DFT results

Compound	Space group	Theory	Unit cell volume [Å³]	Number of atoms in the cell
SnAu₅Pd₆	Immm	r²SCAN	393.6	24